At the r2SCAN+rVV10 with HSE06 band edges level, S on Cl's site in Rb2SeI2Cl4 (I4/m) (in equilibrium with the phases into which the crystal would decompose) shows a defect formation energy at the valence band maximum (q = +1) of 0.42 eV, a defect formation energy at the valence band maximum (q = 0) of 0.82 eV and a defect formation energy at the valence band maximum (q = -1) of 2.02 eV. According to r2SCAN with HSE06 band edges, Zr_Nd in Mo2NdO8Rb (Pbcn, No. 60) (defect formation energy minimized over growth conditions) (remark: further charges may be stable) has a defect formation energy at the valence band maximum (q = +1) of -2.81 eV and a defect formation energy at the valence band maximum (q = 0) of 1.51 eV. According to r2SCAN with HSE06 band edges, Al_Si in Li2MgSi (P-43m, No. 215) (defect formation energy minimized over growth conditions) has a defect formation energy at the valence band maximum (q = 0) of 0.75 eV and a defect formation energy at the valence band maximum (q = -1) of 0.75 eV. According to r2SCAN with HSE06 band edges, N_O in Bi4O12Ti3 (Pc, No. 7) (Wyckoff 2a (0.36, 0.48, 1.0), at the chemical potential limit that most favors the defect) has a defect formation energy at the valence band maximum (q = +3) of 0.40 eV, a defect formation energy at the valence band maximum (q = +2) of 1.29 eV, a defect formation energy at the valence band maximum (q = 0) of 3.55 eV and a defect formation energy at the valence band maximum (q = -1) of 4.66 eV. At the r2SCAN with HSE06 band edges level, v_Se in CdCu2S2Se2Si (C2, No. 5) (defect formation energy minimized over growth conditions) shows a defect formation energy at the valence band maximum (q = +2) of 1.27 eV, a defect formation energy at the valence band maximum (q = +1) of 2.20 eV, a defect formation energy at the valence band maximum (q = 0) of 1.87 eV, a defect formation energy at the valence band maximum (q = -1) of 3.60 eV and a defect formation energy at the valence band maximum (q = -2) of 5.64 eV. According to r2SCAN with HSE06 band edges, F_O in Ga2O9Pr4 (P21/c, No. 14) (lattice site 4e (0.42, 0.0, 0.11), growth environment where the defect forms most readily) (remark: further charges may be stable) has a defect formation energy at the valence band maximum (q = +1) of -3.11 eV. At the r2SCAN+rVV10 with HSE06 band edges level, H_i in antifluorite Na2Se (defect formation energy minimized over growth conditions) shows a defect formation energy at the valence band maximum (q = +1) of 0.17 eV, a defect formation energy at the valence band maximum (q = 0) of 1.85 eV and a defect formation energy at the valence band maximum (q = -1) of 4.17 eV. According to r2SCAN with HSE06 band edges, Hg_Mg in HgMg2S3 (Fdd2, No. 43) (16b lattice site, (x, y, z) = (0.0, 0.17, 0.5), growth limit where this defect forms most easily) (remark: further charges may be stable) has a defect formation energy at the valence band maximum (q = +2) of -0.23 eV and a defect formation energy at the valence band maximum (q = 0) of 0.09 eV. At the r2SCAN with HSE06 band edges level, v_Al in Al2As3Ga (Cc, No. 9) (Wyckoff 4a (0.5, 0.08, 0.5), at the chemical potential limit that most favors the defect) (remark: further charges may be stable) shows a defect formation energy at the valence band maximum (q = +1) of 2.55 eV, a defect formation energy at the valence band maximum (q = 0) of 3.68 eV, a defect formation energy at the valence band maximum (q = -1) of 3.86 eV, a defect formation energy at the valence band maximum (q = -2) of 4.64 eV and a defect formation energy at the valence band maximum (q = -3) of 5.93 eV. At the r2SCAN with HSE06 band edges level, Al_Si in Al2CaO6Si (Cc, No. 9) (defect formation energy minimized over growth conditions) (remark: further charges may be stable) shows a defect formation energy at the valence band maximum (q = +1) of 1.28 eV, a defect formation energy at the valence band maximum (q = 0) of 0.31 eV and a defect formation energy at the valence band maximum (q = -1) of 2.00 eV. At the r2SCAN with HSE06 band edges level, Ce_i in ceria (CeO2) (Fm-3m, No. 225) (defect formation energy minimized over growth conditions) (remark: further charges may be stable) shows a defect formation energy at the valence band maximum (q = +4) of -5.16 eV, a defect formation energy at the valence band maximum (q = +3) of -2.85 eV and a defect formation energy at the valence band maximum (q = +2) of -0.44 eV. At the r2SCAN with HSE06 band edges level, v_Li in AlLi5O4 (Pbca, No. 61) (8c site at fractional coordinates (0.14, 0.1, 0.39), growth optimized for forming this defect) (remark: further charges may be stable) shows a defect formation energy at the valence band maximum (q = 0) of 1.68 eV and a defect formation energy at the valence band maximum (q = -1) of 3.64 eV. According to r2SCAN with HSE06 band edges, Zr_Sc in Ba3O9Sc4 (R-3m, No. 166) (6c site at fractional coordinates (0, 0, 0.16), growth optimized for forming this defect) has a defect formation energy at the valence band maximum (q = +1) of -3.64 eV and a defect formation energy at the valence band maximum (q = -1) of 5.26 eV. At the r2SCAN+rVV10 with HSE06 band edges level, interstitial Zr in 1T-ZrSe2 (P-3m1) (in the growth that favours it most) (remark: further charges may be stable) shows a defect formation energy at the valence band maximum (q = +4) of -3.47 eV, a defect formation energy at the valence band maximum (q = +3) of -2.65 eV, a defect formation energy at the valence band maximum (q = +2) of -1.76 eV, a defect formation energy at the valence band maximum (q = +1) of -0.83 eV and a defect formation energy at the valence band maximum (q = 0) of 0.12 eV. According to r2SCAN with HSE06 band edges, Cl_O in rhombohedral GaLaO3 (R-3c, No. 167) (defect formation energy minimized over growth conditions) has a defect formation energy at the valence band maximum (q = +1) of 0.03 eV, a defect formation energy at the valence band maximum (q = 0) of 5.49 eV and a defect formation energy at the valence band maximum (q = -1) of 11.26 eV. At the r2SCAN with HSE06 band edges level, Si on Ga's site in CdGa4As4S (R3m) (site 3a at 0 0 0.4, in the growth that favours it most) shows a defect formation energy at the valence band maximum (q = +1) of -0.56 eV and a defect formation energy at the valence band maximum (q = 0) of 0.67 eV. According to r2SCAN+rVV10 with HSE06 band edges, Al_Zr in CsKS3Zr (C2/c, No. 15) (defect formation energy minimized over growth conditions) has a defect formation energy at the valence band maximum (q = +3) of -0.85 eV, a defect formation energy at the valence band maximum (q = +2) of -0.54 eV, a defect formation energy at the valence band maximum (q = +1) of -0.44 eV, a defect formation energy at the valence band maximum (q = 0) of 1.04 eV and a defect formation energy at the valence band maximum (q = -1) of 2.13 eV. According to r2SCAN+rVV10 with HSE06 band edges, v_S in kermesite (OS2Sb2) (2i site at (0.49, 0.31, 0.2), under the growth conditions most favorable for the defect) (remark: further charges may be stable) has a defect formation energy at the valence band maximum (q = +2) of -0.90 eV and a defect formation energy at the valence band maximum (q = 0) of 1.31 eV. At the r2SCAN with HSE06 band edges level, Mg_In in In4O12Sn3 (P1, No. 1) (Wyckoff 1a (0.53, 0.29, 0.18), at the chemical potential limit that most favors the defect) shows a defect formation energy at the valence band maximum (q = +2) of 0.48 eV, a defect formation energy at the valence band maximum (q = 0) of 1.70 eV and a defect formation energy at the valence band maximum (q = -1) of 2.85 eV. At the r2SCAN with HSE06 band edges level, La on Sr's site in BaSr3O4 (Cmmm) (site 2b at 0.5 0 0, in the growth that favours it most) shows a defect formation energy at the valence band maximum (q = +1) of -3.82 eV and a defect formation energy at the valence band maximum (q = 0) of 0.34 eV. According to r2SCAN+rVV10 with HSE06 band edges, Te_Bi in AgBiCa (P63mc, No. 186) (defect formation energy minimized over growth conditions) has a defect formation energy at the valence band maximum (q = +1) of 1.60 eV and a defect formation energy at the valence band maximum (q = 0) of 1.72 eV. At the r2SCAN with HSE06 band edges level, Li on Sr's site in SrGaAlS4 (P4/nbm) (in the growth that favours it most) (remark: further charges may be stable) shows a defect formation energy at the valence band maximum (q = +1) of 1.17 eV, a defect formation energy at the valence band maximum (q = 0) of 1.73 eV and a defect formation energy at the valence band maximum (q = -1) of 2.48 eV. According to r2SCAN with HSE06 band edges, C_P in Ca5P8 (C2/m, No. 12) (4i site at (0.45, 0, 0.34), under the growth conditions most favorable for the defect) (remark: further charges may be stable) has a defect formation energy at the valence band maximum (q = +1) of 2.22 eV, a defect formation energy at the valence band maximum (q = 0) of 3.01 eV and a defect formation energy at the valence band maximum (q = -1) of 3.77 eV. According to r2SCAN with HSE06 band edges, Zn_Si in zinc-blende Ge0.5Si0.5 (defect formation energy minimized over growth conditions) (remark: further charges may be stable) has a defect formation energy at the valence band maximum (q = 0) of 1.58 eV, a defect formation energy at the valence band maximum (q = -1) of 1.80 eV and a defect formation energy at the valence band maximum (q = -2) of 2.28 eV. At the r2SCAN with HSE06 band edges level, N_S in P2S6Zn (C2/c, No. 15) (8f site at (0.15, 0.44, 0.58), most favorable growth conditions for the defect) (remark: further charges may be stable) shows a defect formation energy at the valence band maximum (q = 0) of 1.84 eV and a defect formation energy at the valence band maximum (q = -1) of 2.64 eV. At the r2SCAN with HSE06 band edges level, Zn_Ga in hexagonal GaP (defect formation energy minimized over growth conditions) shows a defect formation energy at the valence band maximum (q = 0) of 0.80 eV and a defect formation energy at the valence band maximum (q = -1) of 0.86 eV. At the r2SCAN with HSE06 band edges level, Cl_O in columbite-type MgO6V2 (Wyckoff position 8d at (0.1, 0.4, 0.05), chemical potential limit that minimizes the defect formation energy) (remark: further charges may be stable) shows a defect formation energy at the valence band maximum (q = +1) of -0.04 eV and a defect formation energy at the valence band maximum (q = 0) of 2.59 eV. According to r2SCAN+rVV10 with HSE06 band edges, In_Cd in ordered Cd0.875Zn0.125Te (F-43m, No. 216) (Wyckoff 4a (0, 0, 0), at the chemical potential limit that most favors the defect) (remark: further charges may be stable) has a defect formation energy at the valence band maximum (q = +1) of -0.84 eV, a defect formation energy at the valence band maximum (q = 0) of 0.75 eV and a defect formation energy at the valence band maximum (q = -1) of 2.61 eV. At the r2SCAN with HSE06 band edges level, Sb on Sn's site in MgSn2O3 (Pnma) (site 4c at 0.36 0.25 0.83, in the growth that favours it most) shows a defect formation energy at the valence band maximum (q = -1) of 2.67 eV, a defect formation energy at the valence band maximum (q = -2) of 4.23 eV and a defect formation energy at the valence band maximum (q = -3) of 5.43 eV. According to r2SCAN with HSE06 band edges, v_O in russellite Bi2O6W (Wyckoff 4a (0.24, 0.5, 0.78), at the chemical potential limit that most favors the defect) (remark: further charges may be stable) has a defect formation energy at the valence band maximum (q = +2) of -4.03 eV, a defect formation energy at the valence band maximum (q = +1) of -1.04 eV and a defect formation energy at the valence band maximum (q = 0) of 1.51 eV. At the r2SCAN with HSE06 band edges level, F vacancy in α-YSF (P4/nmm) (in the growth that favours it most) shows a defect formation energy at the valence band maximum (q = +1) of -1.47 eV and a defect formation energy at the valence band maximum (q = 0) of 0.80 eV. According to r2SCAN+rVV10 with HSE06 band edges, Cu_Be in α-BeI2 (Ibam, No. 72) (equilibrated with the crystal's decomposition phases) has a defect formation energy at the valence band maximum (q = +1) of 2.05 eV, a defect formation energy at the valence band maximum (q = 0) of 2.33 eV and a defect formation energy at the valence band maximum (q = -1) of 3.91 eV.